Simulation summary

La3Co7Cu2 (space group R-3m)
functional: r²SCAN
magnetic moment per formula unit: 0.00 μB

NaMg3SiAs (space group P4/nmm)
functional: HSE
total magnetic moment: 0.00 μB per formula unit

BiRuSe (space group P2_1/c)
functional: r²SCAN
total magnetic moment: 0.00 μB per formula unit

Na3PaSe4 (space group I-43m)
functional: r2SCAN+rVV10
total spin moment per formula unit: 0.00 μB

Si2BP (space group I-42d)
functional: r²SCAN
magnetic moment: 0.00 μB/formula unit

Ti5Sb3N (space group P6_3/mcm)
functional: r²SCAN
magnetic moment per formula unit: 0.58 μB

Pr5Si4 (space group P41212)
functional: GGA-PBEsol
remark: 4f moments left out
total magnetic moment per formula unit: 0.00 μB

MnFePd4Ga2 (space group P4/mmm)
functional: r²SCAN
magnetic moment per formula unit: 7.90 μB

vanadium trifluoride (space group Pm-3m)
functional: MS1
net moment: 2.0 μB/formula unit

V3PdN (space group Pm-3m)
functional: r²SCAN
net magnetic moment: 0.00 μB per formula unit

dicobalt silicide (space group P-62m)
functional: MS2
total spin moment: 2.00 μB per formula unit

Rb3AgSe (space group Pnma)
functional: r²SCAN
total magnetic moment per formula unit: 0.00 Bohr magnetons

Tb4AlTe3 (space group P2/c)
functional: r2SCAN+rVV10
remark: 4f moments left out
total magnetization: 0.00 μB per formula unit

TlY5Te4 (space group I4/m)
functional: r²SCAN
magnetic moment per formula unit: 0.00 μB

MnRhGe (space group Pnma)
functional: r²SCAN
magnetic moment: 3.92 μB per formula unit

pseudo-hollandite TlCr5Se8
functional: rev-vdW-DF2
magnetic moment per formula unit: 3.00 μB

RbLiF2 (space group I-42d)
functional: r²SCAN
total magnetic moment per formula unit: 0.00 Bohr magnetons

CsYMnS3 (space group Cmcm)
functional: r2SCAN+rVV10
net moment per formula unit: 0.00 μB

cadmium indium selenide (space group I-42m)
functional: r2SCAN+rVV10
net moment: 0.00 μB/formula unit

caesium graphite (space group P6_3/mmc)
functional: r²SCAN
total magnetic moment: 0.00 μB/formula unit

GeSiO4 (space group P3_121)
functional: HSE
total magnetic moment per formula unit: 0.00 Bohr magnetons

TiTaO4 (space group Cmmm)
functional: RPBE
total magnetic moment: 0.77 μB per formula unit

Ni3In (space group P6_3/mmc)
functional: HSE
remark: other calculations of this phase find no net moment
net moment per formula unit: 1.62 μB

AuInHfO5 (space group P42_12)
functional: r2SCAN+rVV10
magnetic moment: 0.00 μB per formula unit